First-principles data

CaGeIrO₅ (space group C2/c, no. 15) by r2SCAN → volume of the conventional unit cell (Z = 4) 387.8 Å³
Cd₂Sn₂HgTe₅ (space group Cm, no. 8) by PBEsol → volume of the conventional unit cell (Z = 2) 567.8 Å³
SnC (space group P4₂/mnm, no. 136) by SevenNet-l3i5 (machine-learned potential) → volume of the conventional unit cell 133.4 Å³, number of atoms in the cell 8
Ti₅NbC₃ (space group C2/m, no. 12) by r²SCAN+rVV10 → volume of the conventional unit cell (Z = 4) 477.4 Å³
LaSn₂Pb (space group P4/mmm, no. 123) by WC → volume of the conventional unit cell 111.4 Å³, number of atoms in the cell 4
PbBi₂Po₂Te₂ (space group R3̄m, no. 166) by r²SCAN+rVV10 → volume of the conventional unit cell (hexagonal axes, Z = 3) 744.0 Å³
Li₂CuTaTe₄ (space group P4̄2m, no. 111) by r2SCAN → volume of the conventional unit cell 260.0 Å³, number of formula units Z 1
Al₆MoO₁₂ (space group R3̄, no. 148) by HSE06 → volume of the conventional unit cell (hexagonal axes, 57 atoms) 502.7 Å³, volume per atom 8.820 Å³
anti-ReO3-type Na₃N by LDA → volume of the conventional unit cell (Z = 1) 98.37 Å³, volume per atom 24.59 Å³
Li₂MnSiSe₄ (space group I4̄2m, no. 121) by HSE06 → volume of the conventional unit cell (16 atoms) 372.5 Å³, volume per atom 23.28 Å³
PbCdSn₂Se₄ (space group Pmmm, no. 47) by mBEEF → volume of the conventional unit cell 214.2 Å³, number of formula units Z 1
LiTc₂Pd₂ (space group R3̄m, no. 166) by r2SCAN → volume of the conventional unit cell (hexagonal axes) 213.5 Å³, number of formula units Z 3
Co5Mn3Te8 (space group P-4m2) by r2SCAN → volume of the conventional unit cell (Z = 1) 450.4 Å³
TaW₈ (space group I4/mmm, no. 139) by r²SCAN+rVV10 → volume of the conventional unit cell 287.8 Å³, number of formula units Z 2, volume per atom 15.99 Å³
Y₂Co₂Al (space group Immm, no. 71) by vdW-DF-cx → volume of the conventional unit cell 179.7 Å³, number of formula units Z 2
CoAl (space group P2₁3, no. 198) by WC → volume of the conventional unit cell (Z = 4) 94.82 Å³, volume per atom 11.85 Å³